Computed values

r2SCAN+rVV10 predicts that P6<sub>3</sub>/mmc Tl (0001) on top of P6<sub>3</sub>/mmc Pt<sub>2</sub>Si<sub>3</sub> (0001) has a shortest distance across of 2.79 Å and a contact potential of -0.70 eV.